Computed values

r2SCAN predicts that hexagonal LaAgCd (P-6m2, #187) has a daylight through a 10 nm film of 38 %, a width of hyperbolic range of 0.00 eV and a mean interband ε2 from 800 to 2500 nm of 47.
MS-PBEl predicts that beta-Nb2N (P-31m, #162) has a density of states within about 0.4 eV of the Fermi level of 0.417 states/eV per atom.
r²SCAN+rVV10 gives rhombohedral Nb2CSb2 (R-3m, #166) a states at the Fermi level per eV per atom of its element (Nb 4d) of 0.68, a states at the Fermi level per eV per atom of its element (C 2p) of 0.084, a states at the Fermi level per eV per atom of its element (Sb 5s) of 0.018 and a states at the Fermi level per eV per atom of its element (Sb 5p) of 0.35.
r²SCAN with HSE06 band edges predicts that nitrogen on the zinc site in wurtzite-derived Zn3WN4 (site 4b at 0.25 0.33 0.5) has an emission width at 300 K (electron capture at charge 0) of 0.52 eV.
r²SCAN+rVV10 gives cubic PtInSb (F-43m, #216) a volume of 22.4 Å³/atom.
r²SCAN+U gives orthorhombic BaNd2NiO5 (Immm, #71) a field gradient Vzz (Ba) of 9.86 ×10²¹ V/m², a field gradient's asymmetry (Ba) of 0.91, a quadrupole coupling size (Ba) of 56.3 MHz, a highest NQR line (Ba) of 31.8 MHz, a field gradient Vzz (Ni) of -12.1 ×10²¹ V/m² and a field gradient's asymmetry (Ni) of 0.06.
r²SCAN+rVV10 gives La10Ga5Br4 (I4/mcm) an electrons per atom (filled shells, Ga 4p) of 2.2, a band centre from the Fermi level (filled shells, Ga 4p) of -1.27 eV, an electrons per atom (filled shells, Br 4p) of 5.2 and a band centre from the Fermi level (filled shells, Br 4p) of -5.62 eV.
r²SCAN+rVV10 predicts that monoclinic TlGa3I8 (C2/m, #12) has an energy above hull of 62 meV/atom, a cohesive energy of 2.44 eV/atom, a density of 4.63 g/cm³ and a formation energy with spin-orbit coupling of -0.487 eV/atom.
r2SCAN predicts that tetragonal VRh5Zn2 (I4/mmm, #139) has a mean Bader basin volume (V) of 9.1 Å³, a mean Bader basin volume (Rh) of 15.3 Å³ and a mean Bader basin volume (Zn) of 10.8 Å³.
LAK predicts that cubic ScIrCoGa (F-43m, #216) has a formation energy of -0.60 eV/atom.
r2SCAN predicts that cubic Ir7Sb (Fm-3m, #225) has a density of states within about 0.2 eV of the Fermi level of 0.756 states/eV per atom.
r²SCAN+U gives monoclinic CuNiFe4O8 (C2/m, #12) (at 300 K) a frequency below which heat is carried in 100 nm grains (50%) of 101 cm-1 and a frequency below which heat is carried in 100 nm grains (90%) of 246 cm-1.